Calculations on NiCo₂CrN (space group P4/mmm, no. 123) with PBEsol+DMFT yield a linear specific heat coefficient γ of 38.225 mJ/(mol K²).
Calculations on BaRuInGa2 (space group P4/mmm) with r²SCAN yield a convex hull distance ΔE_hull of 65 meV atom⁻¹, a cohesive energy E_c of 3.74 eV/atom, a DOS at E_F of 0.55 per eV per atom, a band-structure Sommerfeld coefficient γ_band of 6.45 mJ/(mol K²) and a ρ_calc of 6.73 g/cm³.
Calculations on Zn₂MgSe₃ (space group Cc, no. 9) with r²SCAN yield a phonon contribution to the entropy (T = 50 K) of 27.0 J/(mol K), a phonon contribution to the entropy (T = 100 K) of 75.6 J/(mol K), a phonon contribution to the entropy (T = 200 K) of 154.8 J/(mol K), a phonon contribution to the entropy (T = 298 K) of 209.4 J/(mol K), a phonon contribution to the entropy (T = 600 K) of 310.2 J/(mol K) and a phonon contribution to the entropy (T = 1000 K) of 386.4 J/(mol K).
Calculations on Mo₂Ag₆O₇ClF₃ (space group P3m1, no. 156) with r²SCAN yield a phonon contribution to the entropy (T = 50 K) of 114 J/(mol K), a phonon contribution to the entropy (T = 100 K) of 256 J/(mol K), a phonon contribution to the entropy (T = 200 K) of 471 J/(mol K), a phonon contribution to the entropy (T = 298 K) of 623 J/(mol K), a phonon contribution to the entropy (T = 600 K) of 923 J/(mol K) and a phonon contribution to the entropy (T = 1000 K) of 1159 J/(mol K).
Calculations on PdCu₂Co₉ (space group Immm, no. 71) with PBEsol+DMFT yield a linear specific heat coefficient γ of 361.9 mJ/(mol K²).
With r²SCAN, we obtain for MgIrPtIn (space group F-43m) a convex hull distance ΔE_hull of 75 meV atom⁻¹, a cohesive energy E_c of 4.73 eV/atom, a DOS at E_F of 0.47 per eV per atom, a band-structure Sommerfeld coefficient γ_band of 4.44 mJ/(mol K²), a ρ_calc of 13.55 g/cm³ and an energy of formation including the spin-orbit interaction of -0.476 eV/atom.
Calculations on Y2NiIr (space group P21/m) with r2SCAN+DMFT at 600 K with a fixed double counting yield a DMFT magnetic-ion character of the band-edge states (lesser of the two edge values, 0 if there is no gap or a broad band defines it) of 0.00 % and an electronic heat capacity coefficient by DMFT of 5.6 mJ/(mol K²).
Calculations on VScB₄ (space group P6/mmm, no. 191) with r²SCAN yield a third-law entropy at 298.15 K of 60.72 J/(mol K).